Computed values

With PBE+D3(BJ), we obtain for NbSn3Se8 in P-6m2 a volume of the conventional unit cell of 280.6 Å³, a number of formula units Z of 1 and a volume per atom of 23.39 Å³.
With PBEsol, we obtain for Pd2AgAu in P2/m a unit-cell volume (4 atoms) of 62.41 Å³.